First-principles data

GdTlK2I6 in C2 was studied in r2SCAN+rVV10, where its VBM offset between the two spin channels equals 0.03 eV and its E_CBM(opposite spin) − E_CBM equals 0.86 eV.
In2BAlSb2P2 in P1 was studied in PET-OMat-S (machine-learned potential), where its lowest optical-branch frequency at the BZ center (negative for an imaginary mode) equals 64.15 cm⁻¹.
InZrHf2C in P4/mmm was studied in r²SCAN, where its first-neighbor distance r(Hf–C) equals 2.25 angstrom, its first-neighbor distance r(Zr–C) equals 2.29 angstrom and its first-neighbor distance r(Zr–In) equals 3.18 angstrom.
Ca2TeO5 in C2/c was studied in r²SCAN, where its C11 equals 213 GPa, its C12 equals 54.8 GPa, its C13 equals 78.2 GPa, its C22 equals 228 GPa, its C23 equals 67.3 GPa and its C33 equals 241 GPa.